Calculated properties

We ran r2SCAN on hexagonal CaBSi (space group No. 187) and found that its volume of the conventional unit cell (Z = 1) is 47.62 Å³.

When Sc2C3N6 (space group C2/m) is calculated with r2SCAN, the volume of the conventional unit cell (22 atoms) is 241.7 Å³.

When triclinic Cr₃WP₆O₂₄ (space group No. 1) is calculated with r2SCAN+U, the volume of the conventional unit cell is 429.4 Å³, the number of atoms in the cell is 34 and the volume per atom is 12.63 Å³.

We ran r2SCAN+D4 on defect chalcopyrite zinc indium telluride and found that its volume of the conventional unit cell is 472.1 Å³ and its number of formula units Z is 2.